tetragonal Sc2Au2CuAg (space group I4/mmm) by GGA-PBEsol -> lowest ω_opt(Γ) (< 0 if imaginary) 43.04 cm^-1
Ga5P2As2Sb (space group C2) by GGA-PBEsol -> lowest ω_opt(Γ) (< 0 if imaginary) 82.06 cm^-1
hexagonal Ni6AgSb (space group P-6m2) by SevenNet-l3i5 (machine-learned potential) -> lowest ω_opt(Γ) (< 0 if imaginary) 89.36 cm^-1
trigonal CsScW2O8 (space group P-3m1) by GGA-PBEsol -> lowest ω_opt(Γ) (< 0 if imaginary) 37.04 cm^-1, mean high-frequency relative permittivity 3.026, static refractive index n(0) averaged over directions 1.739, birefringence (n_e − n_o) -0.065
SO2Cl2 (space group Fdd2) by HSE06+D3 (remark: doubtful: it relaxed to a cell whose proportions differ from the given one's by over 8%) -> lowest ω_opt(Γ) (< 0 if imaginary) 13.42 cm^-1
tetragonal ZnSc2SnN4 (space group I-4) by r²SCAN+D3(BJ) -> lowest ω_opt(Γ) (< 0 if imaginary) 156.9 cm^-1, mean high-frequency relative permittivity 6.177, static refractive index n(0) averaged over directions 2.485, birefringence (n_e − n_o) 0.003
hexagonal Mg3RhAl3Si2 (space group P-62m) by PET-OMat-S (machine-learned potential) -> lowest ω_opt(Γ) (< 0 if imaginary) 161.3 cm^-1
monoclinic Au2MgSiO4 (space group C2/m) by r2SCAN meta-GGA -> lowest ω_opt(Γ) (< 0 if imaginary) 75.73 cm^-1
tetragonal LiAuCl2 (space group I-42d), lattice fixed to that of LiAgCl2 by r²SCAN+D3(BJ) -> lowest ω_opt(Γ) (< 0 if imaginary) -80.87 cm^-1, mean high-frequency relative permittivity 3.587, static refractive index n(0) averaged over directions 1.894
tetragonal MgSc2SiN4 (space group I-42m), lattice fixed to that of MgGa2SiN4 by GGA-PBEsol -> lowest ω_opt(Γ) (< 0 if imaginary) 236.7 cm^-1, mean high-frequency relative permittivity 5.913, static refractive index n(0) averaged over directions 2.432, birefringence (n_e − n_o) 0.047
orthorhombic Ti3N4 (space group Pnma) by r2SCAN meta-GGA -> lowest ω_opt(Γ) (< 0 if imaginary) -63.84 cm^-1
monoclinic Hg2Zn4TeSSe4 (space group C2), +1.2% shear, axes [100] and [010] by HSE06 hybrid DFT -> lowest ω_opt(Γ) (< 0 if imaginary) 24.93 cm^-1
orthorhombic Ga5AlSb6 (space group Pmm2) by r2SCAN meta-GGA -> lowest ω_opt(Γ) (< 0 if imaginary) 44.63 cm^-1
cubic TiFeNiAl (space group F-43m) by r2SCAN meta-GGA -> lowest ω_opt(Γ) (< 0 if imaginary) 223.3 cm^-1
Hg2Be2SSe3 (space group P3m1) by r2SCAN meta-GGA -> lowest ω_opt(Γ) (< 0 if imaginary) 10.54 cm^-1
tetragonal Zn2SSe (space group P-4m2), external pressure of 1.5 GPa by DFT-LDA -> lowest ω_opt(Γ) (< 0 if imaginary) 61.40 cm^-1